Simulation summary

TaVNbRu (P4mm, #99) | GGA-PBEsol (remark: without LO-TO splitting) | highest optical phonon frequency at Γ 279 cm-1
Rb2MoCl4Br2 (I4/mmm, #139), lattice parameters set to Cs2MoCl4Br2 values | GGA-PBEsol (remark: without LO-TO splitting) | highest optical phonon frequency at Γ 313 cm-1